formula & space group & theory & magnetic moment [μB/atom] \\
\hline
Al2Si & Fm-3m & DFT (r2SCAN) & 0.00 \\
Ba4PdCu & P2/m & r²SCAN+rVV10 & 0.09 \\
LiMgIn3P4 & I222 & r²SCAN+rVV10 & 0.00 \\
SrHf2Ta4N10 & Amm2 & DFT (r2SCAN) & 0.00 \\